At the r2SCAN+rVV10 level, Bi$_6$SnSb$_2$Se (C2) shows a width of the spectral range with hyperbolic behavior of 0.14 eV, a C*$_{ab}$ of 1, a CIELAB lightness of 92, a colour coordinate a* of 0.00, a CIELAB yellow-blue coordinate b* of 0.0 and a solar absorption efficiency of a flat surface of 22 %.
According to r2SCAN+rVV10, Ni$_4$La$_3$ (Cmcm) has a width of the spectral range with hyperbolic behavior of 0.00 eV, a C*$_{ab}$ of 2, a CIELAB lightness of 80, a colour coordinate a* of 0.00, a CIELAB yellow-blue coordinate b* of 2 and a smallest eigenvalue of the plasma frequency tensor of 2.15 eV.
According to DFT-r2SCAN, Li3Zr3Se4S2 (Fddd) has a width of the spectral range with hyperbolic behavior of 0.78 eV, a C*$_{ab}$ of 4, a CIELAB lightness of 52, a colour coordinate a* of 3, a CIELAB yellow-blue coordinate b* of -3 and a smallest eigenvalue of the plasma frequency tensor of 1.80 eV.
According to r2SCAN+rVV10, Ta$_3$Te$_2$ (I4/mmm) has a width of the spectral range with hyperbolic behavior of 0.27 eV, a C*$_{ab}$ of 3, a CIELAB lightness of 74, a colour coordinate a* of 0.00, a CIELAB yellow-blue coordinate b* of 3 and a smallest eigenvalue of the plasma frequency tensor of 1.76 eV.
According to DFT-r2SCAN, L10 AlTi has a width of the spectral range with hyperbolic behavior of 0.00 eV, a C*$_{ab}$ of 1, a CIELAB lightness of 76.1, a colour coordinate a* of 1, a CIELAB yellow-blue coordinate b* of 0.0 and a smallest eigenvalue of the plasma frequency tensor of 3.69 eV.
According to DFT-r2SCAN, 1T-SiTe$_2$ has a width of the spectral range with hyperbolic behavior of 0.15 eV, a C*$_{ab}$ of 12, a CIELAB lightness of 67, a colour coordinate a* of 12, a CIELAB yellow-blue coordinate b* of -3 and a smallest eigenvalue of the plasma frequency tensor of 2.10 eV.
At the DFT-r2SCAN level, IrTe$_2$ (Pnnm) shows a width of the spectral range with hyperbolic behavior of 0.00 eV, a C*$_{ab}$ of 5, a CIELAB lightness of 71, a colour coordinate a* of -1, a CIELAB yellow-blue coordinate b* of -5 and a smallest eigenvalue of the plasma frequency tensor of 3.48 eV.